Calculated properties

At the r2SCAN+rVV10 level, InGaTe3 (P21/c) shows an indium 5s occupation number per atom of 1.1, a centroid of the occupied In 5s PDOS (E_VBM = 0) of -5.71 eV, an indium 5p occupation number per atom of 1.7, a gallium 4s occupation number per atom of 1.2, a centroid of the occupied Ga 4s PDOS (E_VBM = 0) of -6.82 eV and a gallium 4p occupation number per atom of 1.9.
According to r2SCAN meta-GGA, Sc6P2S (P21/c) has a scandium 3d occupation number per atom of 1.9, a centre of gravity of the occupied Sc 3d states with respect to the Fermi energy of -1.69 eV, a phosphorus 3p occupation number per atom of 4.1, a centre of gravity of the occupied P 3p states with respect to the Fermi energy of -3.53 eV, a sulfur 3p occupation number per atom of 4.7 and a centre of gravity of the occupied S 3p states with respect to the Fermi energy of -5.42 eV.
According to r2SCAN meta-GGA, CaSnWO6 (P-31c) has a tin 5s occupation number per atom of 0.6, a centroid of the occupied Sn 5s PDOS (E_VBM = 0) of -5.80 eV, a tin 5p occupation number per atom of 0.8, a centroid of the occupied Sn 5p PDOS (E_VBM = 0) of -3.63 eV, a tungsten 5d occupation number per atom of 3.0 and a centroid of the occupied W 5d PDOS (E_VBM = 0) of -3.89 eV.
According to r2SCAN meta-GGA, half-Heusler MnPtSn (F-43m) has a manganese 3d occupation number per atom of 5.5, a centre of gravity of the occupied Mn 3d states with respect to the Fermi energy of -2.99 eV, a platinum 5d occupation number per atom of 9.1, a centre of gravity of the occupied Pt 5d states with respect to the Fermi energy of -3.71 eV, a tin 5s occupation number per atom of 1.5 and a centre of gravity of the occupied Sn 5s states with respect to the Fermi energy of -7.63 eV.